First-principles data

Crystal, Symmetry, Method, Result
ZrO(OH)2, #14, r²SCAN, unit cell volume (Z = 4) 214.8 Å³; volume per atom 8.950 Å³
monoclinic SrBiO3, -, r2SCAN-L, volume of the unit cell 312.7 Å³; number of formula units Z 4
Y2Ru3IrGe4, #115, r²SCAN, volume of the conventional unit cell (Z = 1) 176.0 Å³
Mg4Mo2O9, C2/c, r2SCAN+U, unit-cell volume (60 atoms) 638.4 Å³
Bi3GeVMoO12, #9, r²SCAN, cell volume V 939.6 Å³; number of formula units Z 4; volume per atom 13.05 Å³
Ru3As2P4, #58, r²SCAN, unit-cell volume (18 atoms) 275.8 Å³
LuO2, #12, r2SCAN+SOC, unit cell volume (12 atoms) 145.0 Å³
CdSc4P4Se, #160, r²SCAN, "unit cell volume (hexagonal axes, 30 atoms) 795.2 Å³; volume per atom 26.51 Å³"